## BeCu2SiTe4 (I-42m)
PET-OMAD-S (machine-learned potential) results
remark: without LO-TO splitting
top optical phonon: 469 cm-1

## Ir2Zn3Sn2 (P6_3/mmc)
r2SCAN results
shear modulus: 43.7 GPa
Young's modulus: 119 GPa
Poisson ratio: 0.36
density: 11 g/cm³
hydrostatic bulk modulus: 141 GPa
universal anisotropy index: 0.12

## TlErSe2 (R-3m)
HSE06 results
undoped conductivity over relaxation time (900 K): 0.00037 ×10¹⁸ per Ω m s

## Cd3Mg2S4Te (R3m)
PET-MAD-S 1.6 (machine-learned potential) results
lowest optical phonon at the zone centre (negative if imaginary): 30.25 cm⁻¹
mean lattice thermal conductivity at 300 K: 6.746 W/(m K)
lattice thermal conductivity across the c axis at 300 K: 7.882 W/(m K)
lattice thermal conductivity along the c axis at 300 K: 4.474 W/(m K)
mean lattice thermal conductivity at 300 K with a single isotope of each element: 6.968 W/(m K)

## RbTl2CeCl6 (P2_1/c)
r²SCAN+U results
sizes of spin moments (with spin-orbit coupling, Ce): 0.98 μB
net spin moment (with spin-orbit coupling): 0.99 μB per formula unit

## Cu2ZrTeSe2 (C2/m)
HSE06 + spin-orbit coupling results
undoped conductivity over relaxation time (best conducting, 300 K): 7.6e-05 ×10¹⁸ per Ω m s
undoped conductivity over relaxation time (best conducting, 600 K): 0.051 ×10¹⁸ per Ω m s
undoped conductivity over relaxation time (best conducting, 900 K): 0.54 ×10¹⁸ per Ω m s
undoped conductivity over relaxation time (second, 300 K): 1.9e-05 ×10¹⁸ per Ω m s
undoped conductivity over relaxation time (second, 600 K): 0.013 ×10¹⁸ per Ω m s
undoped conductivity over relaxation time (second, 900 K): 0.14 ×10¹⁸ per Ω m s

## LiGdCl4 (I4_1/a)
r2SCAN results
mean phonon frequency (Li): 296 cm-1
mean phonon frequency (Gd): 101 cm-1
mean phonon frequency (Cl): 165 cm-1

## Mg2Pd4Ga3 (C2/m)
r2SCAN results
bulk modulus: 105 GPa

## MgSc2S4 thiospinel, H_{i} center, in the growth that favours it most
r²SCAN with HSE06 band edges results
formation energy with Fermi level in mid gap: 1.42 eV

## SnSe(010) (Cmcm)/PbZrO3(001)
r²SCAN+rVV10 with HSE06 band edges results
valence offset (film less substrate): 2.05 eV
conduction offset (film less substrate): -0.995 eV

## Ca3Pd2Ag4 (C2/m)
r2SCAN results
plasma frequency: 4.45 eV
rms Fermi velocity: 7.05 ×10⁵ m/s
resistivity times mean free path: 18.1 ×10⁻¹⁶ Ω m²
lowest plasma frequency: 4.12 eV
highest plasma frequency: 4.88 eV
resistivity times mean free path along best axis: 15.7 ×10⁻¹⁶ Ω m²

## Gd4Ni2Zn3 (P2/m)
r2SCAN results
mean Bader charge (Gd): 1.26 e
mean Bader charge (Ni): -1.10 e
mean Bader charge (Zn): -0.94 e

## NpFe4P12 (Im-3)
r2SCAN results
electrons per atom (filled shells, Np 6d): 2.7
band centre from the valence band top (filled shells, Np 6d): -5.46 eV
electrons per atom (filled shells, Np 5f): 4.2
band centre from the valence band top (filled shells, Np 5f): -1.29 eV
electrons per atom (filled shells, Fe 3d): 7.1
band centre from the valence band top (filled shells, Fe 3d): -1.92 eV

## KLiAgSbSe2S2 (C2)
r²SCAN+rVV10 results
net moment: 0.0 μB/atom

## NiMn2N2 (I4/mmm)
r2SCAN results
states at the Fermi level: 0.23 per eV per atom

## MgZrPtZn (F-43m)
r2SCAN results
reflectance (450 nm): 43 %
reflectance (550 nm): 51 %
reflectance (633 nm): 49 %
reflectance (650 nm): 50 %

## VCrGe2 (Pnma)
r2SCAN results
largest atomic moment: 2.66 μB
magnetisation: 0.00 T
size of the spin polarisation at Fermi level: 0.00 %
lead of parallel spins over the best other order: -132 meV per magnetic atom

## Sc4Ag3Zn (P4/mmm)
r2SCAN results
states at the Fermi level: 0.66 per eV per atom

## K2CeCdO4 (P2/m)
r²SCAN shifted to the HSE06 gap results
onset of direct absorption at 1 per μm: 3.97 eV
calculated onset above band gap: 0.16 eV
onset of direct absorption at 10 per μm: 4.33 eV
direct absorption at 589 nm: 0.00 per μm
efficiency of an ideal solar cell 0.5 μm thick by direct absorption: 0.0 %

## Ag2BeSnSe4 (I-42m), Vac_{Se} center, in the growth that favours it most
r²SCAN+rVV10 with HSE06 band edges results
remark: further charges may be stable
formation energy with Fermi level in mid gap: 0.97 eV

## Co2FeAl0.5Si0.5 (Fm-3m), statistically disordered mixed crystal
r2SCAN results
mixing energy: -20.7 meV/atom
interaction parameter: -0.331 eV per shared site
net spin moment: 1.37 μB/atom
density: 7.50 g/cm³
volume above Vegard's law: -0.1 %

## RbNb6Se8 (P-3)
r²SCAN+rVV10 results
net moment: 0.0 μB/atom

## Hf2ZrPd9 (P4/mmm)
r2SCAN results
nearest neighbours (Hf–Pd): 2.81 Å
nearest neighbours (Pd–Pd): 2.81 Å
nearest neighbours (Zr–Pd): 2.82 Å

## Sr3CoRuO6 (C2/c)
r²SCAN+U results
remark: without LO-TO splitting
top optical phonon: 657 cm-1

## Pm-3m Ti3AlN(100) on P-6m2 WC(10-10)
r²SCAN+rVV10 results
work of separation: 4.96 J/m²
shortest distance across: 2.17 Å
contact potential: -1.76 eV

## La2RhPd3Sn2 (P3m1)
r2SCAN results
reflectance (450 nm): 40 %
reflectance (550 nm): 39 %
reflectance (633 nm): 45 %
reflectance (650 nm): 45 %

## AcTiO3Cl (C2/m)
r2SCAN results
hole mass (along b): 2.6 m_e
hole mass (at 4° from a): 7.7 m_e
hole mass (at 4° from the normal to the ab plane): 25 m_e

## Zr8Pd3Ag (P4/mmm)
r2SCAN results
shear modulus: 48.6 GPa
Young's modulus: 129 GPa
Poisson ratio: 0.33
density: 7.87 g/cm³
hydrostatic bulk modulus: 123 GPa
universal anisotropy index: 0.77

## Ba2SrPuO6 (P21/c)
r²SCAN+U results
electrons per atom (filled shells, Ba 5p): 5.9
band centre from the valence band top (filled shells, Ba 5p): -11.47 eV
electrons per atom (filled shells, Pu 6d): 1.7
band centre from the valence band top (filled shells, Pu 6d): -3.43 eV
electrons per atom (filled shells, Pu 5f): 4.7
band centre from the valence band top (filled shells, Pu 5f): -2.08 eV

## Ca2Sb (I4/mmm), (103) surface, Ca termination above Ca and Sb
r²SCAN+rVV10 results
work function: 2.8 eV

## K4Pa3UN8 (R-3m)
r²SCAN shifted to the HSE06 gap results
onset of direct absorption at 1 per μm: 3.12 eV
calculated onset above band gap: 0.06 eV
onset of direct absorption at 10 per μm: 4.78 eV
direct absorption at 589 nm: 0.00 per μm
efficiency of an ideal solar cell 0.5 μm thick by direct absorption: 2.8 %

## Y3AsO6 (Cmc2_1), (110) surface, Y termination above O, from the bulk band edges
HSE06 results
surface ionization energy: 5.6 eV